Calculated properties

We ran r2SCAN meta-GGA on La5Cu2Ga5 (space group C2/m, monoclinic) and found that its reflectance (λ = 450 nm) is 50 %, its reflectance (λ = 550 nm) is 52 %, its reflectance (λ = 633 nm) is 54 % and its reflectance (λ = 650 nm) is 55 %.
We ran r2SCAN+rVV10 on Ba5In2As6 (space group Pbam) and found that its calculated band gap is 0.25 eV.
We ran PET-OMat-S (machine-learned potential) on Rb3TaSeTe3 (space group Cm, monoclinic) (Cm ordering, 53% unlike pairs) and found that its volume per atom is 43.8 Å^3/atom.
When β-Y2Si2O7 (space group C2/m, monoclinic) is calculated with r2SCAN meta-GGA, the electron band mass is 0.57 m0.
When BiGaTeO6 (space group P-31c, trigonal) is calculated with r2SCAN meta-GGA (remark: without LO-TO splitting), the highest phonon wavenumber at q = 0 (without LO–TO splitting) is 721 cm-1.
When LaPt4In (space group F-43m, cubic) is calculated with r2SCAN meta-GGA, the stiffness matrix element C11 is 216 GPa, the stiffness matrix element C12 is 136 GPa and the stiffness matrix element C44 is 57.5 GPa.
When Sc7HfMo12O48 (space group P1) is calculated with r2SCAN meta-GGA, the ΔHf is -2.65 eV atom⁻¹.
When Sn5Si (space group P-62m, hexagonal) is calculated with r2SCAN meta-GGA (remark: doubtful), the electronic density of states near the Fermi level (within about 0.2 eV) is 0.465 states/eV per atom, the Drude plasma energy ħω_p averaged over directions is 10.12 eV and the free-carrier plasma energy in the c direction is 10.07 eV.
We ran r2SCAN meta-GGA on MgZn2As2 (space group P-3m1, trigonal) and found that its vibrational free energy at 50 K is 26 meV atom⁻¹, its vibrational free energy at 100 K is 22 meV atom⁻¹, its vibrational free energy at 200 K is 0.0 meV atom⁻¹, its vibrational free energy at 298 K is -32 meV atom⁻¹, its vibrational free energy at 600 K is -176 meV atom⁻¹ and its vibrational free energy at 1000 K is -427 meV atom⁻¹.
When Sc3IrO (space group R-3c, rhombohedral) is calculated with r2SCAN meta-GGA, the PDOS(EF) of scandium 3d orbitals per eV per atom of Sc is 1.07, the PDOS(EF) of iridium 5d orbitals per eV per atom of Ir is 0.39 and the PDOS(EF) of oxygen 2p orbitals per eV per atom of O is 0.026.
When electrons as charge carriers in Li3Ag2Ge3 (space group Pn-3m, cubic) is calculated with HSE06 with spin–orbit coupling, the maximum power factor divided by relaxation time at 300 K is 23 ×10¹⁰ W/(m K² s), the maximum power factor divided by relaxation time at 600 K is 45 ×10¹⁰ W/(m K² s) and the maximum power factor divided by relaxation time at 900 K is 54 ×10¹⁰ W/(m K² s).
When Ba2NiZrS5 (space group Cmc21) (at 300 K) is calculated with r2SCAN+rVV10, the median group velocity vg of the heat carriers in the most thermally resistive direction is 1.6 km s⁻¹ and the median lifetime of phonons carrying heat along the worst-conducting direction is 19 ps.